DFT results

Zn₄Sn₃SiAs₈ (C2, No. 5) by PET-OMAD-S (machine-learned potential) → enthalpy of formation -0.13 eV per atom